First-principles data

Compound; Symmetry; Method; Result
β-BiI; -; r2SCAN+rVV10; "Bi–Bi nearest-neighbor distance 3.03 angstrom; minimum Bi–I interatomic distance 3.11 angstrom"
MnZnTb2O6; P21/c; r2SCAN+U; "minimum Mn–O interatomic distance 1.90 angstrom; minimum Zn–O interatomic distance 2.04 angstrom; minimum Tb–O interatomic distance 2.25 angstrom"
C6H3KN8O9; P-1; r2SCAN+rVV10; "minimum O–H interatomic distance 0.97 angstrom; minimum N–H interatomic distance 1.05 angstrom; minimum O–N interatomic distance 1.22 angstrom; minimum C–N interatomic distance 1.32 angstrom; N–N nearest-neighbor distance 1.33 angstrom; C–C nearest-neighbor distance 1.39 angstrom"
SnMnO4; I41md; r2SCAN+U; "minimum Mn–O interatomic distance 1.87 angstrom; minimum Sn–O interatomic distance 2.01 angstrom"
HgCs3Cl5; I4/mcm; r2SCAN+rVV10; "minimum Hg–Cl interatomic distance 2.50 angstrom; minimum Cs–Cl interatomic distance 3.34 angstrom"
BeMoWB; Amm2; DFT-r2SCAN; "minimum Be–B interatomic distance 1.94 angstrom; minimum W–B interatomic distance 2.34 angstrom; minimum Mo–Be interatomic distance 2.35 angstrom"
AgGe2BO6; C2/c; DFT-r2SCAN; "minimum B–O interatomic distance 1.46 angstrom; minimum Ge–O interatomic distance 1.74 angstrom; minimum Ag–O interatomic distance 2.26 angstrom"
Y2CaF8; Fmm2; DFT-r2SCAN; "minimum Ca–F interatomic distance 2.17 angstrom; minimum Y–F interatomic distance 2.24 angstrom"